Simulation summary

We ran r²SCAN on monoclinic Gd₄N₂S₃ [C2/m, #12] and found that its electron effective mass m* is 1.10 m0. When monoclinic TiRh₂P₁₂ [C2/c, #15] is calculated with r²SCAN, the net magnetization is 0.0 μB/atom. We ran r²SCAN + spin-orbit coupling on cubic ZrCoRhAl [F-43m, #216] and found that its magneto-crystalline anisotropy energy density K_MCA is -0.90 MJ/m³ and its MAE is -0.34 meV per magnetic atom. When rhombohedral MgMnPt₄Al₂ [R-3m, #166] is calculated with r²SCAN, the V/N is 15 Å^3/atom.